Calculated properties

Formula, Space group, Functional, Result
AgVGe, #129, DFT (PBEsol), unit-cell volume 94.22 Å³; number of atoms in the cell 6
cesium hexafluorostannate(IV), #225, DFT-LDA, unit-cell volume 695.2 Å³; number of formula units Z 4
ZnCd5S2Se4, R3, MACE-MPA-0 (machine-learned potential), cell volume V (hexagonal axes) 997.4 Å³; number of formula units Z 3; volume per atom 27.71 Å³
alpha-KNO3, Pnma, HSE06+D3, conventional cell volume (20 atoms) 309.0 Å³
Au4C3, #166, DFT (PBE), unit cell volume (hexagonal axes) 313.6 Å³; number of formula units Z 3
LuInO3, #12, DFT (PBE), unit cell volume 278.1 Å³; number of atoms in the cell 20
Sc6Zr2Ag, #189, PET-OMat-S (machine-learned potential), cell volume (Z = 1) 209.5 Å³; volume per atom 23.28 Å³
orthorhombic perovskite terbium scandate, -, r2SCAN meta-GGA, cell volume V (Z = 4) 246.2 Å³